DFT results

Ca₄CdSe₆Sr in C2/m, No. 12 / mBEEF / unit cell volume (Z = 2): 650.5 Å³
Al₂NP in R3m, No. 160 / PET-MAD-S 1.6 (machine-learned potential) / unit cell volume (hexagonal axes): 178.6 Å³ / number of atoms in the cell: 12
NbMoAs2 in Imm2 / r2SCAN+SOC / unit cell volume: 134.7 Å³ / number of atoms in the cell: 8 / volume per atom: 16.84 Å³
GaI₂ (digallium tetraiodide) in C2/m, No. 12 / PET-OMat-S+D3(BJ) (machine-learned potential) / unit cell volume: 489.8 Å³ / number of formula units Z: 4
MoNb₂TaW₄ in R3̄m, No. 166 / r²SCAN / unit cell volume (hexagonal axes, 24 atoms): 396.6 Å³ / volume per atom: 16.52 Å³
Sb4Se4ICl3 in Cm / MACE-MPA-0+D3(BJ) (machine-learned potential) / unit cell volume: 714.2 Å³ / number of atoms in the cell: 24 / volume per atom: 29.76 Å³
Ag₄Au₃ in Immm, No. 71 / r²SCAN / unit cell volume: 243.0 Å³ / number of formula units Z: 2
InSnTe₂ in P4/mmm, No. 123 / r2SCAN+rVV10 / unit cell volume: 122.8 Å³ / number of formula units Z: 1 / volume per atom: 30.70 Å³
MnNbTa in P3m1, No. 156 / MS1 / unit cell volume: 46.15 Å³ / number of formula units Z: 1
rutile-type ZrO2 in P42/mnm / r²SCAN / unit cell volume (Z = 2): 77.16 Å³ / volume per atom: 12.86 Å³
BaKNbO₆Zr in F4̄3m, No. 216 / PBEsol / unit cell volume (40 atoms): 547.7 Å³
NpSi₂ (neptunium disilicide) in C2/c, No. 15 / r²SCAN (remark: doubtful: the cell isn't fully relaxed) / unit cell volume: 222.9 Å³ / number of atoms in the cell: 12